Hg1 Mg5 O6 (P4/mmm); MACE-MPA-0 (machine-learned potential); unit-cell volume (Z = 1) 130.4 Å³
Au2 Ni1 Zn1 (P4/mmm); WC; unit-cell volume (4 atoms) 58.28 Å³; volume per atom 14.57 Å³
InS (indium(II) sulfide) (P6_3mc); MACE-MPA-0 (machine-learned potential); unit cell volume 112.1 Å³; number of formula units Z 2; volume per atom 28.03 Å³
Hf1 Sn2 (Cmcm); MS2; volume of the unit cell (Z = 4) 262.1 Å³; volume per atom 21.84 Å³
CaCdZn (Pnma); r²SCAN; unit cell volume (12 atoms) 280.4 Å³; volume per atom 23.37 Å³
Ir3 Si1 (Cmcm); r²SCAN; volume of the unit cell 233.8 Å³; number of formula units Z 4
dhcp gold; GGA-PBE; unit cell volume (4 atoms) 72.75 Å³; volume per atom 18.19 Å³
Hg1 Pd2 Sb1 (Fm-3m); DFT-LDA; unit cell volume (Z = 4) 277.8 Å³